{"formula": "monoclinic ZnIrTi4", "sg": "#12", "xc": "r2SCAN meta-GGA", "cell volume V [Å³]": 187.8, "number of atoms in the cell": 12}
{"formula": "rhombohedral Hg2SnMg2Te5", "sg": "#160", "xc": "DFT (PBEsol)", "cell volume V (hexagonal axes) [Å³]": 823.9, "number of atoms in the cell": 30}
{"formula": "tetragonal Fe2Pb2OS2F2", "sg": "#139", "xc": "BEEF-vdW", "cell volume V (18 atoms) [Å³]": 309.2}
{"formula": "rhombohedral Zn4HgMgS6", "sg": "#160", "xc": "DFT-LDA", "cell volume V (hexagonal axes) [Å³]": 724.3, "number of atoms in the cell": 36, "volume per atom [Å³]": 20.12}
{"formula": "VCr", "sg": "Imma", "xc": "MACE-MPA-0 (machine-learned potential)", "cell volume V (Z = 4) [Å³]": 99.54}
{"formula": "orthorhombic PtIrCo2", "sg": "#51", "xc": "r2SCAN meta-GGA", "cell volume V [Å³]": 104.2, "number of atoms in the cell": 8}
{"formula": "SrAu11Ge", "sg": "C2/m", "xc": "r2SCAN meta-GGA", "cell volume V (26 atoms) [Å³]": 503.4}
{"formula": "WSSe", "sg": "P-3m1", "xc": "DFT-LDA", "cell volume V (Z = 2) [Å³]": 109.5}
{"formula": "rhombohedral BiTaLi2O6", "sg": "#146", "xc": "MACE-MPA-0 (machine-learned potential)", "cell volume V (hexagonal axes, Z = 3) [Å³]": 348.3}
{"formula": "BaSrNbTiO6", "sg": "Pmmm", "xc": "r2SCAN meta-GGA", "cell volume V (Z = 1) [Å³]": 129.5}
{"formula": "olivine-type Mn2SiS4", "xc": "r2SCAN meta-GGA", "cell volume V [Å³]": 551.3, "number of atoms in the cell": 28, "volume per atom [Å³]": 19.69}
{"formula": "MgCr2Se4", "sg": "Fd-3m", "xc": "LAK", "cell volume V (Z = 8) [Å³]": 1275}
{"formula": "WC-type tantalum monocarbide", "xc": "OFR2", "cell volume V (2 atoms) [Å³]": 22.96, "volume per atom [Å³]": 11.48}
{"formula": "triclinic Cu5O10As2", "sg": "#2", "xc": "r²SCAN+U+rVV10", "cell volume V [Å³]": 192.3, "number of atoms in the cell": 17, "volume per atom [Å³]": 11.31}
{"formula": "tetragonal BiSr4Li4Sb3", "sg": "#107", "xc": "r2SCAN meta-GGA", "cell volume V [Å³]": 677.9, "number of atoms in the cell": 24}
{"formula": "InRuO4", "sg": "P21/c", "xc": "r2SCAN meta-GGA", "cell volume V [Å³]": 140.6, "number of atoms in the cell": 12}
{"formula": "tetragonal AuZr", "sg": "#129", "xc": "r2SCAN meta-GGA", "cell volume V (4 atoms) [Å³]": 79.69, "volume per atom [Å³]": 19.92}
{"formula": "Cr3C2", "sg": "Cmcm", "xc": "SevenNet-l3i5 (machine-learned potential)", "cell volume V [Å³]": 179.4, "number of formula units Z": 4}
{"formula": "orthorhombic K2TeS2", "sg": "#44", "xc": "r2SCAN meta-GGA", "cell volume V [Å³]": 296.4, "number of atoms in the cell": 10}
{"formula": "orthorhombic BeZr", "sg": "#63", "xc": "r2SCAN meta-GGA", "cell volume V [Å³]": 130.1, "number of formula units Z": 4}
{"formula": "tetragonal ordered Ge0.25Si0.75", "sg": "#115", "xc": "r2SCAN meta-GGA", "cell volume V [Å³]": 82.88, "number of atoms in the cell": 4}
{"formula": "orthorhombic In3Cd2NaBa6", "sg": "#71", "xc": "HISS+SOC", "cell volume V (Z = 2) [Å³]": 958.4, "volume per atom [Å³]": 39.93}
{"formula": "hexagonal MoN (molybdenum mononitride)", "sg": "#189", "xc": "DFT (PBE)", "cell volume V (6 atoms) [Å³]": 65.22}
{"formula": "trirutile-type Al2TeO6", "xc": "r²SCAN+U+rVV10", "cell volume V (Z = 2) [Å³]": 172.1, "volume per atom [Å³]": 9.560}
{"formula": "cubic MoWNbTa", "sg": "#216", "xc": "TM", "cell volume V [Å³]": 266.3, "number of formula units Z": 4, "volume per atom [Å³]": 16.64}
{"formula": "orthorhombic Ga4Cu4Zr3", "sg": "#71", "xc": "r2SCAN meta-GGA", "cell volume V (22 atoms) [Å³]": 347.2}
{"formula": "B2CO", "sg": "I-42d", "xc": "SevenNet-0 (machine-learned potential)", "cell volume V (16 atoms) [Å³]": 102.5}
{"formula": "tetragonal TiZr4NbN6", "sg": "#99", "xc": "DFT (PBEsol)", "cell volume V [Å³]": 134.6, "number of atoms in the cell": 12}
{"formula": "trigonal NbAlHfN3", "sg": "#156", "xc": "DFT (PBEsol)", "cell volume V [Å³]": 61.39, "number of atoms in the cell": 6}
{"formula": "zinc-blende indium bismuthide", "xc": "optB88-vdW", "cell volume V [Å³]": 326.8, "number of atoms in the cell": 8}
{"formula": "orthorhombic GaNb3", "sg": "#59", "xc": "HSE06 hybrid DFT", "cell volume V [Å³]": 137.4, "number of atoms in the cell": 8, "volume per atom [Å³]": 17.18}
{"formula": "rhombohedral AlGa2InSe6", "sg": "#146", "xc": "DFT (PBEsol)", "cell volume V (hexagonal axes) [Å³]": 660.2, "number of atoms in the cell": 30, "volume per atom [Å³]": 22.01}